Computed values

According to r2SCAN+rVV10, antimony-selenium glass (23 at.% Sb and 77 at.% Se) (remark: a learned potential made the glass; its conductivities tend to be high) has a Cahill-Pohl minimum thermal conductivity at 300 K of 0.26 W/(m K), a Cahill-Pohl minimum thermal conductivity at high temperature of 0.26 W/(m K), a longitudinal speed of sound of 2.20 km/s and a transverse speed of sound of 1.19 km/s. At the r2SCAN+rVV10 level, germanium-selenium-sulfur glass (33 at.% Ge, 37 at.% Se and 30 at.% S) (remark: a learned potential made the glass; its conductivities tend to be high) shows a Cahill-Pohl minimum thermal conductivity at 300 K of 0.30 W/(m K), a Cahill-Pohl minimum thermal conductivity at high temperature of 0.30 W/(m K), a longitudinal speed of sound of 2.46 km/s and a transverse speed of sound of 1.37 km/s.